Simulation summary

* HfV₂Si₆ (hafnium vanadium silicide) (C222): MS-PBEl unit cell volume 248.1 Å³, number of formula units Z 2
* Sn₂HfF₈ (tin hafnium fluoride) (C2/m): rVV10 unit cell volume (22 atoms) 376.2 Å³, volume per atom 17.10 Å³
* Mg-Rh-Cu compound MgRhCu₂ (I4/mmm): SG4 unit cell volume 106.3 Å³, number of atoms in the cell 8
* double perovskite MgLa₂TiO₆: DFT (PBE) unit cell volume (Z = 2) 249.4 Å³, volume per atom 12.47 Å³
* B₄PAs₂Sb (Pmm2): GFN1-xTB (tight binding) unit cell volume (8 atoms) 108.0 Å³
* RbZnSb₂ (rubidium zinc antimonide) (I4/mmm): r2SCAN meta-GGA unit cell volume 520.2 Å³, number of formula units Z 4, volume per atom 32.51 Å³
* InSe (C2/m): DFT-LDA unit cell volume 665.4 Å³, number of atoms in the cell 24
* Ti-Ag-Au compound Ti₂AgAu₃ (Imma): EAM (force field) unit cell volume 424.4 Å³, number of atoms in the cell 24
* SrY2F8 (C2/m): DFT (PBEsol) unit cell volume (22 atoms) 286.9 Å³
* Ag4PdCu3 (C2/m): r2SCAN meta-GGA unit cell volume 239.3 Å³, number of atoms in the cell 16
* TlHgScBr₆ (thallium mercury scandium bromide) (P312): r2SCAN+rVV10 unit cell volume 300.3 Å³, number of atoms in the cell 9
* Ba2MgIn3 (Cm): SevenNet-l3i5 (machine-learned potential) unit cell volume (12 atoms) 402.4 Å³
* La3Y4Th4 (I4/mmm): r2SCAN meta-GGA unit cell volume (22 atoms) 744.0 Å³
* Rb2TlCO3F (P21/m): SG4 unit cell volume 308.1 Å³, number of formula units Z 2
* Mg₂SbPO₆ (Cmcm): MACE-MPA-0 (machine-learned potential) unit cell volume (Z = 4) 504.4 Å³
* CdSe (cadmium selenide) (Fm3̄m): optB86b-vdW unit cell volume (Z = 4) 184.4 Å³, volume per atom 23.05 Å³